{"formula": "SnTi3", "sg": "#223", "xc": "PBEsol+DMFT", "Sommerfeld coefficient γ [mJ/(mol K²)]": 20.400}
{"formula": "Pb2TiS3Se3", "sg": "P3m1", "case": "on the lattice of Sn2TiS3Se3", "xc": "PBEsol+DMFT", "Sommerfeld coefficient γ [mJ/(mol K²)]": 5.085}
{"formula": "Ti2TaSi3", "sg": "Cmmm", "xc": "PBEsol+DMFT", "Sommerfeld coefficient γ [mJ/(mol K²)]": 10.020}
{"formula": "ZrNbGa", "sg": "P4/nmm", "xc": "PBEsol+DMFT", "Sommerfeld coefficient γ [mJ/(mol K²)]": 6.042}